Calculated properties

When Ca4 Ga2 Ni3 Rh3 (space group R-3m) is calculated with DFT (r2SCAN), the unit cell volume (hexagonal axes, 36 atoms) is 611.6 Å³.